LiZnInN₂ [P-4m2]
functional: HSE
net magnetic moment: 0.00 μB per formula unit

CZGSe [I-4]
functional: r²SCAN
net moment: 0.00 μB per formula unit

Cs₃NiO₃ [P-1]
functional: r²SCAN+U
magnetic moment: 0.00 μB per formula unit

Sr₇V₄O₁₇ [R-3m]
functional: r²SCAN+rVV10
total magnetic moment: 0.00 μB/formula unit

CoPt₂Cu₃ [Cmcm]
functional: SOGGA
remark: another spin order may be lower
magnetic moment: 1.52 μB per formula unit

Mg₂VO₃ [P-3m1]
functional: r²SCAN+U
magnetic moment per formula unit: 0.00 μB

In₈W₇Se₁₅S₇ [P3]
functional: r²SCAN
net magnetic moment per formula unit: 0.00 μB

kappa-Fe3AlC [Pm-3m]
functional: r²SCAN
total spin moment per formula unit: 4.84 μB

pyrochlore Y2Ge2O7 [Fd-3m]
functional: r²SCAN
net magnetic moment: 0.00 μB per formula unit

Pb₂TiSnO₆ [P4mm]
functional: r²SCAN
total spin moment per formula unit: 0.00 μB

CsRbNiIrO₆ [R-3m]
functional: r²SCAN
remark: the magnetic order is undecided
total spin moment: 0.00 μB/formula unit

Ba2ThHf6O16 [R-3]
functional: r²SCAN
total magnetic moment: 0.00 μB/formula unit